[SevenNet-0 (machine-learned potential)] ZrNi2 (Fd-3m): cell volume (Z = 8) = 338.1 Å³
[HSE12] alpha-Rh₂As: cell volume (12 atoms) = 179.5 Å³, volume per atom = 14.96 Å³
[HSEsol] TlLiCu₂Br₄ (thallium lithium copper bromide) (I222): cell volume (Z = 2) = 433.3 Å³, volume per atom = 27.08 Å³
[DFT (r2SCAN)] SrAl2Ge2 (I4/mmm): cell volume (10 atoms) = 223.7 Å³, volume per atom = 22.37 Å³